Simulation summary

| compound | space group | case | experiment | method | result |
|---|---|---|---|---|---|
| cubic Eu3InO | Pm-3m | - | - | r2SCAN, harmonic | r2SCAN ratio of the top to the bottom of the first phonon gap (1 if gapless) 1.32; zero-point energy E_ZP from r2SCAN phonons 22.0 meV atom⁻¹; phonon entropy at 298 K calculated with r2SCAN 222.0 J/(mol K) |
| Pd3Pb2Te | Cmcm | - | - | r2SCAN, harmonic | r2SCAN ratio of the top to the bottom of the first phonon gap (1 if gapless) 1; zero-point energy E_ZP from r2SCAN phonons 17.5 meV atom⁻¹; phonon entropy at 298 K calculated with r2SCAN 285.0 J/(mol K) |
| monoclinic La2Rh2Ge | C2/c | - | - | r2SCAN, harmonic | r2SCAN ratio of the top to the bottom of the first phonon gap (1 if gapless) 1.09; zero-point energy E_ZP from r2SCAN phonons 19.0 meV atom⁻¹; phonon entropy at 298 K calculated with r2SCAN 227.0 J/(mol K) |
| AlN | - | - | standard entropy 20.14 J/(mol K) (hexagonal, 298 K) | r2SCAN, harmonic | r2SCAN ratio of the top to the bottom of the first phonon gap (1 if gapless) 1.07; zero-point energy E_ZP from r2SCAN phonons 98.9 meV atom⁻¹; phonon entropy at 298 K calculated with r2SCAN 19.8 J/(mol K) |
| orthorhombic YSiH | Cmcm | - | - | r2SCAN, harmonic | r2SCAN ratio of the top to the bottom of the first phonon gap (1 if gapless) 1.04; zero-point energy E_ZP from r2SCAN phonons 83.7 meV atom⁻¹; phonon entropy at 298 K calculated with r2SCAN 57.0 J/(mol K) |
| orthorhombic Ti5Be2B8 | Amm2 | element: Ti | - | r2SCAN, harmonic | r2SCAN ratio of the top to the bottom of the first phonon gap (1 if gapless) 1.12; zero-point energy E_ZP from r2SCAN phonons 97.7 meV atom⁻¹; phonon entropy at 298 K calculated with r2SCAN 153 J/(mol K); r2SCAN Ti-projected mean phonon frequency ⟨ω⟩ 299 cm-1; Ti-sublattice mean force constant at the r2SCAN level 269 N/m; r2SCAN rms vibrational amplitude of Ti per Cartesian direction at 0 K 0.0354 Å |
| LiIO3 | Pnma | - | - | r2SCAN, harmonic | r2SCAN ratio of the top to the bottom of the first phonon gap (1 if gapless) 1.45; zero-point energy E_ZP from r2SCAN phonons 63.3 meV atom⁻¹; phonon entropy at 298 K calculated with r2SCAN 109.0 J/(mol K) |
| orthorhombic GaBF4 | Pnma | - | - | r2SCAN, harmonic | r2SCAN ratio of the top to the bottom of the first phonon gap (1 if gapless) 2.08; zero-point energy E_ZP from r2SCAN phonons 70.2 meV atom⁻¹; phonon entropy at 298 K calculated with r2SCAN 180.0 J/(mol K) |
| tetragonal ScInS3 | I4_1/amd | - | - | r2SCAN+rVV10, harmonic | r2SCAN ratio of the top to the bottom of the first phonon gap (1 if gapless) 1; zero-point energy E_ZP from r2SCAN phonons 39.1 meV atom⁻¹; phonon entropy at 298 K calculated with r2SCAN 147.0 J/(mol K) |
| orthorhombic Rb2SnTe4 | Pnma | element: Rb | - | r2SCAN+rVV10, harmonic | r2SCAN ratio of the top to the bottom of the first phonon gap (1 if gapless) 1.25; zero-point energy E_ZP from r2SCAN phonons 15.3 meV atom⁻¹; phonon entropy at 298 K calculated with r2SCAN 366.8 J/(mol K); r2SCAN Rb-projected mean phonon frequency ⟨ω⟩ 61 cm-1; Rb-sublattice mean force constant at the r2SCAN level 21 N/m; r2SCAN rms vibrational amplitude of Rb per Cartesian direction at 0 K 0.0615 Å |
| orthorhombic La2Au3In5 | Cmc2_1 | - | - | r2SCAN, harmonic | r2SCAN ratio of the top to the bottom of the first phonon gap (1 if gapless) 1; zero-point energy E_ZP from r2SCAN phonons 17.5 meV atom⁻¹; phonon entropy at 298 K calculated with r2SCAN 474 J/(mol K) |
| tetragonal KHf2N3 | I4/mmm | - | - | r2SCAN, harmonic | r2SCAN ratio of the top to the bottom of the first phonon gap (1 if gapless) 1.09; zero-point energy E_ZP from r2SCAN phonons 61.1 meV atom⁻¹; phonon entropy at 298 K calculated with r2SCAN 134.4 J/(mol K) |